DFT results

orthorhombic SrPtCuAl5 [Imm2]; r2SCAN; modulus of rigidity (G): 58.6 GPa; elastic modulus (E): 144 GPa; Poisson ratio (ν): 0.23; volumetric mass density: 5.43 g cm⁻³; bulk modulus (K): 87.0 GPa; A^U: 0.08
orthorhombic Ba4B11O20F [Cmc2_1]; BLYP; formation energy from the elements: -2.81 eV atom⁻¹
BaMo3O10 [P21/c]; r2SCAN; formation energy from the elements: -2.36 eV atom⁻¹
CaAl2Te4 [I422]; r²SCAN+rVV10; electron effective mass: 0.30 m₀